Calculated properties

When a neutral O vacancy in Cu3Mo2O9 (P-1) (site 2i at 0.03 0.02 0.33, O-rich) is calculated with r²SCAN, the formation energy before relaxation is 3.02 eV and the change in total magnetic moment is 0.0 Bohr magnetons.
When a neutral Zr vacancy in Zr5Te4 (I4/m) (site 8h at 0.31 0.37 0, Zr-rich) is calculated with r²SCAN, the formation energy before relaxation is 1.76 eV and the change in total magnetic moment is 0.0 Bohr magnetons.
We ran r²SCAN+U on a neutral La vacancy in La3Ni2O7 (Cmcm) (site 8g at 0.18 0.24 0.25, La-rich) and found that its formation energy before relaxation is 11.99 eV and its change in total magnetic moment is -3 Bohr magnetons.
When the V_Ge^{0} defect in hexagonal EuZnGe (P63/mmc) (in the germanium-rich limit) is calculated with r²SCAN, the formation energy before relaxation is 2.64 eV and the change in total magnetic moment is 1.7 Bohr magnetons.